| Formula | Space group | Functional | Result |
|---|---|---|---|
| monoclinic Zn2SnSe3S | #8 | PET-OMat-S (machine-learned potential) | Voigt–Reuss–Hill shear modulus 19.52 GPa; Hill-averaged Young's modulus 48.38 GPa; frequency of the highest optical mode at Γ in the computed cell 308.5 1/cm; mixing energy relative to Zn2SnSe4 and Zn2SnS4 in the I-42m structure 2.618 meV per atom; Poisson's ratio ν_H in the Hill approximation 0.239; polycrystalline longitudinal elastic wave velocity v_l 3.466 km s⁻¹ |
| tetragonal MnFe5In4 | #123 | PET-OMat-S (machine-learned potential) | Voigt–Reuss–Hill shear modulus 30.31 GPa; Hill-averaged Young's modulus 81.14 GPa; C11 108.0 GPa; C12 87.92 GPa; C13 73.75 GPa; C33 84.99 GPa |
| tetragonal Sc5Zn4Al | #123 | PET-MAD-S 1.6 (machine-learned potential) | Voigt–Reuss–Hill shear modulus 43.80 GPa; Hill-averaged Young's modulus 109.3 GPa; C11 107.3 GPa; C12 53.62 GPa; C13 55.17 GPa; C33 105.8 GPa |
| trigonal SrRuTeO6 | #149 | SevenNet-l3i5 (machine-learned potential) | Voigt–Reuss–Hill shear modulus 33.62 GPa; Hill-averaged Young's modulus 89.40 GPa; C11 166.8 GPa; C12 96.46 GPa; C13 52.65 GPa; C33 99.39 GPa |